Task: estimate the rev-vdW-DF2 result for orthorhombic Ge2SSe (space group Pnma).
Answer: volume of the unit cell 349.0 Å³ and number of atoms in the cell 16

Q: What does r²SCAN give for ThCr2Si2-type Co2P2Pr?
A: The volume of the unit cell (10 atoms) is 154.2 Å³.

Task: estimate the r²SCAN result for orthorhombic AsInPd4 (space group Pmc21).
Answer: volume of the unit cell 194.5 Å³ and number of atoms in the cell 12

Q: What does r²SCAN give for triclinic As2CaP (space group P-1)?
A: The cell volume V is 179.4 Å³, the number of formula units Z is 2 and the volume per atom is 22.42 Å³.

Q: What does r²SCAN give for monoclinic CrN3Ta5 (space group Cm)?
A: The volume of the conventional unit cell (18 atoms) is 232.0 Å³.

Q: What does GGA-PBEsol give for monoclinic AsGaNa (space group C2/m)?
A: The conventional cell volume (Z = 4) is 278.5 Å³.

Q: What does GGA-PBE give for tetragonal CuRe (space group P4/mmm)?
A: The unit-cell volume is 27.18 Å³ and the number of atoms in the cell is 2.

Q: What does r²SCAN+rVV10 give for orthorhombic Ba2Bi4Cd3 (space group Cmce)?
A: The cell volume V is 1135 Å³ and the number of atoms in the cell is 36.